Computed values

Compound, Space group, Case, Method, Remark, Result, lab value
U3Ta2NbC6, C2/m, -, DFT-r2SCAN, -, volume 13.0 Å³/atom, -
Fe4Pd15Te, P4/mmm, -, DFT-r2SCAN, -, mean Bader charge (Fe) 0.85 e; mean Bader charge (Pd) -0.24 e; mean Bader charge (Te) 0.27 e, -
MgGa2Se2Te2, C2, -, DD-RSH-CAM, -, calculated band gap 2.62 eV, -
ErScO2, R-3m, -, DFT-HSE06, -, density of states within about 0.2 eV of the Fermi level 0.809 states/eV per atom; spin polarisation near the Fermi level -84.06 %; largest spin moment on one atom 2.675 μB, -
BaAgTeF, P4/nmm, "Vac_Ba, growth conditions giving the lowest defect formation energy", r2SCAN+rVV10 with HSE06 band edges, further charges may be stable, formation energy with Fermi level at valence band top (charge -2) 2.22 eV, -
BaLaOF3, P4/nmm, -, "r2SCAN, Reuss's bound at 300 K", -, Reuss bulk modulus at 300 K by r2SCAN 80.7 GPa, -
ordered Hg0.75Mg0.25S, P-43m, -, MS1, -, mean electron effective mass 0.10 m_e, -
C16H17ClO2Sn, Cc, -, r2SCAN+rVV10 shifted to the HSE06 gap, -, onset of direct absorption at 1 per μm 5.45 eV; calculated onset above band gap 0.03 eV; onset of direct absorption at 10 per μm 5.53 eV; direct absorption at 589 nm 0.00 per μm; efficiency of an ideal solar cell 0.5 μm thick by direct absorption 0.0 %, -
KLi2Sb3S6, C2/m, -, DFT-HSE06, -, calculated least direct gap 1.57 eV; calculated band gap with spin-orbit coupling 1.09 eV; calculated least direct gap with spin-orbit coupling 1.52 eV, -
ordered Na1.5Li0.5O, P-4m2, -, SevenNet-l3i5+D3(BJ) (machine-learned potential), -, volume 12.4 Å³/atom, -
(20-1) B-type yttrium oxide surface, -, "terminated by O over O and 2 Y, from the bulk band edges", DFT-HSE06, -, surface electron affinity 1.62 eV, Y2O3 (Ia-3): surface electron affinity 1.84 eV
CsAgFe2I8, P-3, -, r2SCAN+U+rVV10 shifted to the HSE06 gap, -, refractive index at 589 nm (across c) 3.18; refractive index at 589 nm (along c) 2.93, -